Crystal, Symmetry, Theory, Result
Cr₂Sc₂Ge₂C, I4/mmm, r²SCAN, unit-cell volume (14 atoms) 219.1 Å³
MgCsAs, P4/nmm, r2SCAN+rVV10, unit-cell volume (Z = 2) 181.3 Å³
GeSc2SeTe3, Imm2, GGA-PBEsol, unit-cell volume (Z = 2) 375.3 Å³
NiIrZrSi₂, I4̄m2, HISS, unit-cell volume 142.0 Å³; number of formula units Z 2
Ag2GeO2, C2/c, GGA-PBE, unit-cell volume 332.5 Å³; number of formula units Z 4
InAuCd₂Se₄, I4̄, r2SCAN+rVV10, unit-cell volume (16 atoms) 444.6 Å³; volume per atom 27.79 Å³
Au₃Pd₅, I4/mmm, WC, unit-cell volume 249.2 Å³; number of atoms in the cell 16
Mn3C4, Immm, MACE-MPA-0 (machine-learned potential), unit-cell volume 113.8 Å³; number of formula units Z 2
CdY₂Se₄, Fd3̄m, PET-OMat-S (machine-learned potential), unit-cell volume (Z = 8) 1645 Å³; volume per atom 29.37 Å³
SnTiSrBaO₆, F4̄3m, DFT-LDA, unit-cell volume (Z = 4) 506.9 Å³
Re₂K₄OCl₁₀, I4/mmm, r²SCAN, unit-cell volume (Z = 2) 888.1 Å³; volume per atom 26.12 Å³
Sc2YAlN4, P4mm, GGA-PBEsol, unit-cell volume 92.43 Å³; number of formula units Z 1